Computed values

formula  space group  theory  result
antifluorite diberyllium boride  Fm-3m, no. 225  r2SCAN meta-GGA  conventional cell volume (12 atoms) 95.76 Å³
tetragonal CaPbSe2  P4/mmm, no. 123  revPBE  cell volume V 116.9 Å³; number of formula units Z 1